Formula, Symmetry, Method, Remark, Magnetic moment per formula unit [μB]
MgCoS2, Pmn21, r2SCAN+rVV10, -, 0.00
MgNi11O16, C222, PBE+U, another spin order may be lower, 14.0
RhCuAl2, "P4/mmm, #123", r2SCAN meta-GGA, -, 0.00
bismuthinite (Bi2S3), Pnma, r2SCAN+rVV10, -, 0.00
ZrMoO5, "C2/c, #15", r2SCAN meta-GGA, -, 0.00
ZnMnO3, R-3, DFT-LDA, -, 3.0
Lu2PdAl, Fm-3m, r2SCAN meta-GGA, -, 0.00
LaCrCl6, "Fm-3m, #225", r2SCAN+rVV10, another spin order may be lower, 3.00
CaCu5, P6/mmm, r2SCAN meta-GGA, -, 0.00
LiNbO3-type LiTaO3, -, r2SCAN meta-GGA, -, 0.00
InCo, "Pm-3m, #221", DFT-LDA, -, 0.20
Fr2PuO2Br4, "P21/c, #14", r2SCAN+U, -, 2.00